First-principles data

Q: What does DFT (LDA) give for Cd5SSe4 in R3m (remark: without LO-TO splitting)?
A: The highest phonon wavenumber at q = 0 (without LO–TO splitting) is 283 cm⁻¹.

Task: estimate the r²SCAN+rVV10 result for K2AgSrCl5 in Cmc2_1.
Answer: average Bader volume per K atom 21.1 Å^3, average Bader volume per Ag atom 22.5 Å^3, average Bader volume per Sr atom 18.5 Å^3 and average Bader volume per Cl atom 32.9 Å^3

Task: estimate the DFT-r2SCAN result for Gd2WO6 in P2/c.
Answer: largest sphere-integrated spin magnetic moment 6.88 Bohr magnetons and total energy of the lowest non-AM ordering minus that of the lowest AM ordering -0.6 meV per magnetic atom

Task: estimate the DFT-r2SCAN result for AgNi2Te3 in P-3m1.
Answer: formation energy from the elements -0.12 eV atom⁻¹

Q: What does DFT-r2SCAN give for Ca3MnGe4As2 in P-3m1?
A: The cell volume per atom is 23.8 Å³/atom.

Task: estimate the SCAN+rVV10 result for CaV2O5 in P2_1/m.
Answer: largest atomic spin magnetic moment 0.986 Bohr magnetons

Task: estimate the DFT-r2SCAN result for MnFe2Ru in F-43m.
Answer: abs. cross section per particle volume (small sphere in water, 400–700 nm) 11 μm²/μm³ and abs. cross section per particle volume (small sphere in water, 700–1350 nm) 3.6 μm²/μm³

Q: What does DFT-r2SCAN give for La2MgFeC in P4/mmm?
A: The ⟨q_Bader⟩(La) is 1.09 e, the ⟨q_Bader⟩(Mg) is -0.36 e, the ⟨q_Bader⟩(Fe) is -0.14 e and the ⟨q_Bader⟩(C) is -1.68 e.

Q: What does DFT-r2SCAN give for Ag2InAl in Pmm2?
A: The unscreened free-carrier plasma energy ħω_p is 7.26 eV, the smallest principal value of unscreened ħω_p is 6.29 eV, the lowest plasmon energy ħω_pl is 11.12 eV, the plasmonic FOM (−Re ε/Im ε) at 633 nm is 0.94, the absorptance averaged over the solar spectrum in the opaque limit is 23 % and the T_lum (film thickness 10 nm) is 18 %.

Task: estimate the DFT-r2SCAN result for Ca7Sb3O2 in I4/mmm.
Answer: width of the hyperbolic energy window 0.09 eV, C* value in CIELAB colour space 14, CIELAB lightness 55, a* (redness/greenness) -1, CIELAB yellow-blue coordinate b* -13 and minimum plasma energy over polarizations 0.89 eV

Task: estimate the DFT-r2SCAN result for SrPd3O6 in Cmmm.
Answer: √⟨u²⟩ per Cartesian component for Sr at 0 K 0.039 Å, √⟨u²⟩ per Cartesian component for Pd at 0 K 0.030 Å and √⟨u²⟩ per Cartesian component for O at 0 K 0.051 Å

Task: estimate the DFT-r2SCAN result for BaMg5In2 in Immm.
Answer: 5p orbital population per Ba atom (occupied states) 6.0, occupied Ba 5p band center relative to the Fermi level -13.96 eV, 5s orbital population per In atom (occupied states) 1.7, occupied In 5s band center relative to the Fermi level -5.60 eV, 5p orbital population per In atom (occupied states) 3.8 and occupied In 5p band center relative to the Fermi level -1.80 eV

Task: estimate the r²SCAN+rVV10 result for CsK2LaI6 in R3.
Answer: 5p orbital population per Cs atom (occupied states) 6.0, barycentre of the filled part of the Cs 5p band referenced to the valence band edge Ev -7.02 eV, 3p orbital population per K atom (occupied states) 6.0, barycentre of the filled part of the K 3p band referenced to the valence band edge Ev -12.36 eV, 5d orbital population per La atom (occupied states) 1.7 and 4f orbital population per La atom (occupied states) 0.2

Task: estimate the r²SCAN+rVV10 result for SnSe5 in C2/m.
Answer: computed smallest direct gap 0.96 eV and computed energy gap including spin-orbit interaction 0.48 eV

Task: estimate the PET-OMat-S (machine-learned potential) result for Pd6AlIn in R-3m (2 + 2 superlattice).
Answer: cell volume per atom 15.7 Å³/atom

Task: estimate the DFT-HSE06 result for MoGe2P6 in P-1.
Answer: computed bandgap 0.59 eV

Task: estimate the band alignment (HSE06, as a correction to r²SCAN) result for the (110) surface plane of trirutile ZnTa2O6.
Answer: HSE06 electron injection barrier from cubic SiC 0.43 eV, HSE06 valence band offset (hole barrier) from cubic SiC 1.84 eV and HSE06 limiting barrier height for carriers from cubic SiC at the most stable facet 0.43 eV

Task: estimate the r²SCAN+rVV10 shifted to the HSE06 gap result for Cs4BeBi2 in R-3m.
Answer: computed absorption onset relative to the band gap 0.65 eV, direct absorption edge (α = 10 μm⁻¹) 2.20 eV, coefficient of direct absorption for 589 nm light 4.7 per μm and photovoltaic efficiency limit of a 0.5 μm film from direct optical transitions 16.8 %

Task: estimate the DFT-r2SCAN result for La2H4S in R-3m.
Answer: average Bader volume per La atom 20.0 Å^3, average Bader volume per H atom 9.0 Å^3 and average Bader volume per S atom 26.9 Å^3

Task: estimate the DFT-HSE06 result for NbF4 in I4/mmm (uniaxial [100] strain of +2%, laterally clamped).
Answer: near-Fermi-level density of states (DOS, window half-width ≈ 0.2 eV) 0.252 states/eV per atom

Task: estimate the r²SCAN+rVV10 with HSE06 band edges result for β′-TaRu(111) on monoclinic scandium disilicate (010) (remark: this method failed a lab check: a barrier's change between two metals on one substrate).
Answer: electron Schottky barrier 1.57 eV and hole Schottky barrier 4.82 eV

Q: What does r²SCAN shifted to the HSE06 gap give for MgAgAs-type HoPdSb (remark: 4f levels left out)?
A: The long-wavelength limit of the optical refractive index n∞ is 3.88, the high-frequency dielectric constant ε∞ is 15.1, the n at 589 nm is 4.39, the direct absorption edge (α = 1 μm⁻¹) is 1.31 eV, the computed absorption onset relative to the band gap is 0.88 eV and the direct absorption edge (α = 10 μm⁻¹) is 1.41 eV.

Q: What does r²SCAN+rVV10 with HSE06 band edges give for cubic YZn(100) on rock-salt lithium hydride (100) (remark: this method failed a lab check: a barrier's change between two metals on one substrate)?
A: The electron Schottky barrier is 1.61 eV and the hole Schottky barrier is 2.36 eV.

Q: What does r²SCAN shifted to the HSE06 gap give for CdTcO4I in C2/m?
A: The long-wavelength limit of the optical refractive index n∞ is 2.05, the high-frequency dielectric constant ε∞ is 4.20, the n at 589 nm is 2.21, the static electronic birefringence is 0.101, the birefringence at 589 nm is 0.091 and the direct absorption edge (α = 1 μm⁻¹) is 2.40 eV.

Q: What does DFT-r2SCAN give for YRuB in P-6m2?
A: The color coordinate L* is 77, the CIE 1976 a* coordinate is 5, the colour coordinate b* is -4 and the CIELAB chroma C* is 7.

Task: estimate the DFT-PBEsol result for La2Pd3PtAgGa3 in Cm (-2% (001) biaxial strain).
Answer: near-Fermi-level density of states (DOS, window half-width ≈ 0.4 eV) 0.496 states/eV per atom, ΔE vs. the undeformed cell 3.893 meV per atom and average in-plane stress (σxx + σyy)/2 (tensile > 0) -2.033 GPa

Q: What does DFT-HSE06 give for InTeSe in C2/m?
A: The computed bandgap is 0.00 eV.

Task: estimate the r²SCAN+rVV10 result for MnAl2Po4 in I-42m.
Answer: energy above the convex hull 10 meV per atom, cohesion energy 3.23 eV atom⁻¹, mass density 6.60 g/cm³ and E_form (SOC) -0.154 eV atom⁻¹

Task: estimate the HSE06 with spin–orbit coupling result for holes in Ge7Si9 in P1.
Answer: thermoelectric power (TEP) at 900 K with doping of 1e+18 per cubic centimetre 577 uV/K, thermoelectric power (TEP) at 900 K with doping of 1e+19 per cubic centimetre 426 uV/K, thermoelectric power (TEP) at 900 K with doping of 1e+20 per cubic centimetre 239 uV/K and thermoelectric power (TEP) at 900 K with doping of 1e+21 per cubic centimetre 82 uV/K

Q: What does DFT-r2SCAN give for LuPtIn in P-62m?
A: The superconducting pairing gap is 0.12 meV, the London length λL is 58 nm, the coherence length is 500 nm, the phonon-enhanced Sommerfeld coefficient is 7.2 mJ/(K² mol of formula units), the Fermi-level density of states g(EF) summed over spin is 0.67 per eV per atom and the plasma frequency is 4.2 eV.

Q: What does r²SCAN+rVV10 with HSE06 band edges give for Fm-3m ScS(100) on Pnnm InS(100) (remark: this method failed a lab check: a barrier's change between two metals on one substrate)?
A: The electron Schottky barrier is 0.10 eV and the hole Schottky barrier is 1.79 eV.

Task: estimate the MACE-MPA-0 (machine-learned potential) result for Ta3WB4 in Cm (chemically ordered, Imm2).
Answer: cell volume per atom 11.1 Å³/atom